Simulation summary

TaWNi6 (Pmm2)
functional: r2SCAN
plasma frequency: 3.28 eV
vF,rms: 2.96 ×10⁵ m/s
product of electrical resistivity ρ and carrier mean free path λ: 14.7 ×10⁻¹⁶ Ω m²
plasma frequency along the direction where it is lowest: 2.41 eV
plasma frequency along the direction where it is highest: 4.24 eV
product of resistivity and electron mean free path along the most favourable axis: 9.15 ×10⁻¹⁶ Ω m²

Sr4Ge2Bi5 (P2/m)
functional: r2SCAN+rVV10
plasma frequency: 4.21 eV
vF,rms: 7.19 ×10⁵ m/s
product of electrical resistivity ρ and carrier mean free path λ: 21.0 ×10⁻¹⁶ Ω m²
plasma frequency along the direction where it is lowest: 3.56 eV
plasma frequency along the direction where it is highest: 4.86 eV
product of resistivity and electron mean free path along the most favourable axis: 18.0 ×10⁻¹⁶ Ω m²

Ca2AgN (R3m)
functional: r2SCAN
plasma frequency: 1.37 eV
vF,rms: 3.90 ×10⁵ m/s
product of electrical resistivity ρ and carrier mean free path λ: 113 ×10⁻¹⁶ Ω m²
plasma frequency along the direction where it is lowest: 1.08 eV
plasma frequency along the direction where it is highest: 1.49 eV
product of resistivity and electron mean free path along the most favourable axis: 89.2 ×10⁻¹⁶ Ω m²

Mg3TiRh4 (R-3m)
functional: r2SCAN
plasma frequency: 5.20 eV
vF,rms: 6.11 ×10⁵ m/s
product of electrical resistivity ρ and carrier mean free path λ: 11.5 ×10⁻¹⁶ Ω m²
plasma frequency along the direction where it is lowest: 4.94 eV
plasma frequency along the direction where it is highest: 5.33 eV
product of resistivity and electron mean free path along the most favourable axis: 11.0 ×10⁻¹⁶ Ω m²

La2Cu4InAl3 (P-4m2, no. 115)
functional: r2SCAN
plasma frequency: 4.73 eV
vF,rms: 5.04 ×10⁵ m/s
product of electrical resistivity ρ and carrier mean free path λ: 12.1 ×10⁻¹⁶ Ω m²
plasma frequency along the direction where it is lowest: 4.18 eV
plasma frequency along the direction where it is highest: 4.99 eV
product of resistivity and electron mean free path along the most favourable axis: 10.9 ×10⁻¹⁶ Ω m²

AcNiZn (P-6m2, no. 187)
functional: r2SCAN
plasma frequency: 4.89 eV
vF,rms: 6.00 ×10⁵ m/s
product of electrical resistivity ρ and carrier mean free path λ: 12.7 ×10⁻¹⁶ Ω m²
plasma frequency along the direction where it is lowest: 4.08 eV
plasma frequency along the direction where it is highest: 5.24 eV
product of resistivity and electron mean free path along the most favourable axis: 11.3 ×10⁻¹⁶ Ω m²

VFePdPt (I-4m2, no. 119)
functional: r2SCAN
plasma frequency: 3.84 eV
vF,rms: 3.62 ×10⁵ m/s
product of electrical resistivity ρ and carrier mean free path λ: 14.6 ×10⁻¹⁶ Ω m²
plasma frequency along the direction where it is lowest: 3.58 eV
plasma frequency along the direction where it is highest: 4.30 eV
product of resistivity and electron mean free path along the most favourable axis: 12.4 ×10⁻¹⁶ Ω m²

ScTiGa2 (P4/mmm, no. 123)
functional: r2SCAN
plasma frequency: 4.13 eV
vF,rms: 5.82 ×10⁵ m/s
product of electrical resistivity ρ and carrier mean free path λ: 18.3 ×10⁻¹⁶ Ω m²
plasma frequency along the direction where it is lowest: 2.65 eV
plasma frequency along the direction where it is highest: 4.69 eV
product of resistivity and electron mean free path along the most favourable axis: 14.6 ×10⁻¹⁶ Ω m²

VCo5 (Cmmm)
functional: r2SCAN
plasma frequency: 4.61 eV
vF,rms: 3.48 ×10⁵ m/s
product of electrical resistivity ρ and carrier mean free path λ: 8.95 ×10⁻¹⁶ Ω m²
plasma frequency along the direction where it is lowest: 4.20 eV
plasma frequency along the direction where it is highest: 5.00 eV
product of resistivity and electron mean free path along the most favourable axis: 7.76 ×10⁻¹⁶ Ω m²

Ca2Ir2Si2C (C2/m, no. 12)
functional: r2SCAN
plasma frequency: 2.91 eV
vF,rms: 3.30 ×10⁵ m/s
product of electrical resistivity ρ and carrier mean free path λ: 21.6 ×10⁻¹⁶ Ω m²
plasma frequency along the direction where it is lowest: 2.01 eV
plasma frequency along the direction where it is highest: 3.47 eV
product of resistivity and electron mean free path along the most favourable axis: 15.2 ×10⁻¹⁶ Ω m²

Ba2Ni2Rh (R-3m, no. 166)
functional: r2SCAN+rVV10
plasma frequency: 2.70 eV
vF,rms: 4.07 ×10⁵ m/s
product of electrical resistivity ρ and carrier mean free path λ: 30.0 ×10⁻¹⁶ Ω m²
plasma frequency along the direction where it is lowest: 1.76 eV
plasma frequency along the direction where it is highest: 3.06 eV
product of resistivity and electron mean free path along the most favourable axis: 23.8 ×10⁻¹⁶ Ω m²

Zr10Ga6C (P-31m, no. 162)
functional: r2SCAN
plasma frequency: 2.33 eV
vF,rms: 2.33 ×10⁵ m/s
product of electrical resistivity ρ and carrier mean free path λ: 24.1 ×10⁻¹⁶ Ω m²
plasma frequency along the direction where it is lowest: 1.68 eV
plasma frequency along the direction where it is highest: 3.26 eV
product of resistivity and electron mean free path along the most favourable axis: 12.8 ×10⁻¹⁶ Ω m²